Th2AgSi3 (P-6m2) by r2SCAN => net spin moment 0.00 Bohr magnetons per atom